According to HSE06 + spin-orbit coupling, electrons in BiRuSe [P21/c] has a (S²σ/τ)_max at room temperature of 8.7 ×10¹⁰ W/(m K² s), a (S²σ/τ)_max at T = 600 K of 27 ×10¹⁰ W/(m K² s) and a (S²σ/τ)_max at T = 900 K of 45 ×10¹⁰ W/(m K² s).